DFT results

crystal; symmetry; case; functional; remark; defect magnetic moment μ in the q = +1 state [μ_B]
h-BN; P63/mmc; vacancy of B next to a vacancy of N; hybrid DFT (HSE06); the host may rearrange around v_B–v_N(+1); 1